Calculated properties

crystal  space group  case  method  result
Al2IrO6  P42/mnm, tetragonal  (100) face, outermost layer 3 O, subsurface Al2Ir  DFT-r2SCAN  outward relaxation of surface O atoms relative to the slab center 0.12 Å
Sc2(SeO3)(SeO4)(TeO3)  P21/c, monoclinic  (100) face, outermost layer a half layer of O, subsurface a half layer of O and Te  DFT-r2SCAN  outward relaxation of surface O atoms relative to the slab center -0.46 Å
zircon-type dysprosium chromate  -  (100) face, outermost layer O, subsurface DyCrO2  DFT-r2SCAN  outward relaxation of surface O atoms relative to the slab center -0.02 Å
Ti2TeSe6  C2/m, monoclinic  (20-1) face, outermost layer 3 Se, subsurface Ti2Te  r2SCAN+rVV10  outward relaxation of surface Se atoms relative to the slab center 0.01 Å